We ran DFT (r2SCAN) on YbAlSi (ytterbium aluminum silicide) [Cmcm, #63] and found that its intrinsic resistivity at 300 K is 22.3 μΩ·cm.